DFT results

Formula  Symmetry  Theory  Result
neodymium nitride  Fm3̄m  r2SCAN+rVV10  cell volume (8 atoms) 135.8 Å³
OsTc3N2  P-6m2  r2SCAN  volume of the conventional unit cell (6 atoms) 66.90 Å³
AlGaZnO₄  R3m  PBEsol+D3(BJ)  volume of the unit cell (hexagonal axes, 21 atoms) 213.5 Å³
Li₂CoInF₇  Ima2  PBE+U  volume of the unit cell (Z = 4) 595.3 Å³
MoRu₃B₄  P6̄m2  r2SCAN  unit cell volume 82.80 Å³; number of atoms in the cell 8; volume per atom 10.35 Å³
MgSn₂ZnSe₄  P4̄2m  HSE06  unit cell volume 247.5 Å³; number of formula units Z 1
Cs₂RuF₂I₃Br  Fmm2  HSE06  unit cell volume 1428 Å³; number of formula units Z 4
YAuSn  P6₃mc  r2SCAN+SOC  unit cell volume 140.5 Å³; number of atoms in the cell 6
NiTlS  C2/m  PBEsol  unit cell volume (Z = 4) 235.9 Å³
lithium bismuthide  P6₃/mmc  r2SCAN  conventional cell volume 158.9 Å³; number of atoms in the cell 8
wurtzite copper(I) iodide  -  GFN1-xTB (tight binding)  conventional cell volume 118.9 Å³; number of atoms in the cell 4; volume per atom 29.73 Å³
delta-YH2  Fm-3m  PBE  cell volume (12 atoms) 141.1 Å³